Calculated properties

Task: estimate the r²SCAN+rVV10 result for the yttrium telluride YTe (space group P6_3/mmc, No. 194).
Answer: lightness in the CIE L*a*b* color space 70, a* (CIELAB colour) 12, b* coordinate in CIELAB colour space 36 and C*ab 38

Task: estimate the r2SCAN meta-GGA result for the Mn-Fe compound MnFe8 (space group I4/mmm, No. 139).
Answer: lightness in the CIE L*a*b* color space 81, a* (CIELAB colour) -1, b* coordinate in CIELAB colour space 5 and C*ab 5

Task: estimate the r2SCAN meta-GGA result for the Cr-Pd-Au compound CrPd5Au2 (space group I4/mmm, No. 139).
Answer: lightness in the CIE L*a*b* color space 81, a* (CIELAB colour) 2, b* coordinate in CIELAB colour space 5 and C*ab 5

Q: What does r2SCAN meta-GGA give for ScHf4N5 (space group I4/m)?
A: The lightness in the CIE L*a*b* color space is 97, the a* (CIELAB colour) is -3, the b* coordinate in CIELAB colour space is 10 and the C*ab is 11.

Q: What does r2SCAN meta-GGA give for the yttrium zinc carbide Y3ZnC (space group Pnma, No. 62)?
A: The lightness in the CIE L*a*b* color space is 74, the a* (CIELAB colour) is -2, the b* coordinate in CIELAB colour space is 3 and the C*ab is 3.

Task: estimate the r2SCAN meta-GGA result for Ti2TaAlC2 (space group P63/mmc).
Answer: lightness in the CIE L*a*b* color space 75, a* (CIELAB colour) 0.00, b* coordinate in CIELAB colour space 0.00 and C*ab 0.00

Q: What does r2SCAN meta-GGA give for the Ti-Ni-Rh compound Ti3Ni2Rh (space group P2/m, No. 10)?
A: The lightness in the CIE L*a*b* color space is 74, the a* (CIELAB colour) is 5, the b* coordinate in CIELAB colour space is -3 and the C*ab is 6.

Task: estimate the r2SCAN meta-GGA result for the Ti-Bi compound Ti5Bi (space group P-62m, No. 189).
Answer: lightness in the CIE L*a*b* color space 80, a* (CIELAB colour) -1, b* coordinate in CIELAB colour space 1 and C*ab 1

Task: estimate the r2SCAN meta-GGA result for Zr5Ge2Bi2 (space group Cmce, No. 64).
Answer: lightness in the CIE L*a*b* color space 72, a* (CIELAB colour) 0.00, b* coordinate in CIELAB colour space 4 and C*ab 4

Q: What does r2SCAN meta-GGA give for the magnesium tantalum selenide MgTa4Se8 (space group P6_3/mmc, No. 194)?
A: The lightness in the CIE L*a*b* color space is 61, the a* (CIELAB colour) is 3, the b* coordinate in CIELAB colour space is -3 and the C*ab is 5.

Task: estimate the r2SCAN meta-GGA result for ordered VW2.5Mo2.5 (space group C2/m, No. 12).
Answer: lightness in the CIE L*a*b* color space 80, a* (CIELAB colour) 2, b* coordinate in CIELAB colour space 0.00 and C*ab 2

Task: estimate the r2SCAN meta-GGA result for the calcium nickel silicide Ca3Ni4Si4 (space group I-43m, No. 217).
Answer: lightness in the CIE L*a*b* color space 78, a* (CIELAB colour) -3, b* coordinate in CIELAB colour space 14 and C*ab 14

Q: What does r2SCAN meta-GGA give for the Sr-Sc-Mg compound SrScMg4 (space group F-43m, No. 216)?
A: The lightness in the CIE L*a*b* color space is 74, the a* (CIELAB colour) is -5, the b* coordinate in CIELAB colour space is -14 and the C*ab is 15.

Q: What does r2SCAN meta-GGA give for the Li-Rh-Al compound LiRhAl2 (space group Fm-3m, No. 225)?
A: The lightness in the CIE L*a*b* color space is 72, the a* (CIELAB colour) is 25, the b* coordinate in CIELAB colour space is 10 and the C*ab is 27.

Task: estimate the r2SCAN meta-GGA result for the Sc-Rh-In compound Sc3RhIn2 (space group Cmmm, No. 65).
Answer: lightness in the CIE L*a*b* color space 74, a* (CIELAB colour) 2, b* coordinate in CIELAB colour space 0.00 and C*ab 2

Q: What does r2SCAN meta-GGA give for the lanthanum palladium silicide LaPd4Si12 (space group Im-3, No. 204)?
A: The lightness in the CIE L*a*b* color space is 78, the a* (CIELAB colour) is 2, the b* coordinate in CIELAB colour space is -3 and the C*ab is 4.

Task: estimate the r2SCAN meta-GGA result for the calcium lanthanum palladium silicide CaLaPdSi3 (space group Fmmm, No. 69).
Answer: lightness in the CIE L*a*b* color space 74, a* (CIELAB colour) -3, b* coordinate in CIELAB colour space 3 and C*ab 4

Task: estimate the r2SCAN meta-GGA result for Ba2AuZn4Ga3 (space group P-4m2).
Answer: lightness in the CIE L*a*b* color space 82, a* (CIELAB colour) 1, b* coordinate in CIELAB colour space 7 and C*ab 7

Task: estimate the r2SCAN meta-GGA result for VCoRhGa (space group F-43m).
Answer: lightness in the CIE L*a*b* color space 82, a* (CIELAB colour) -5, b* coordinate in CIELAB colour space 0.00 and C*ab 5

Q: What does r2SCAN meta-GGA give for the Mg-Zr-Ni-Zn compound MgZrNiZn (space group F-43m, No. 216)?
A: The lightness in the CIE L*a*b* color space is 73, the a* (CIELAB colour) is -1, the b* coordinate in CIELAB colour space is -6 and the C*ab is 6.

Q: What does r2SCAN meta-GGA give for the lanthanum copper ruthenium oxide LaCu3Ru4O12 (space group Im-3, No. 204)?
A: The lightness in the CIE L*a*b* color space is 57 and the C*ab is 6.

Task: estimate the r2SCAN meta-GGA result for the calcium indium germanide Ca4InGe3 (space group Pmm2, No. 25).
Answer: lightness in the CIE L*a*b* color space 70, a* (CIELAB colour) 0.00, b* coordinate in CIELAB colour space -8 and C*ab 8

Task: estimate the r2SCAN meta-GGA result for the Mg-Pd-Ag compound MgPd5Ag2 (space group I4/mmm, No. 139).
Answer: lightness in the CIE L*a*b* color space 82, a* (CIELAB colour) 0.00, b* coordinate in CIELAB colour space 4 and C*ab 4

Q: What does r2SCAN meta-GGA give for the scandium cobalt germanide ScCo3Ge2 (space group P6/mmm, No. 191)?
A: The lightness in the CIE L*a*b* color space is 78, the a* (CIELAB colour) is -1, the b* coordinate in CIELAB colour space is 9 and the C*ab is 9.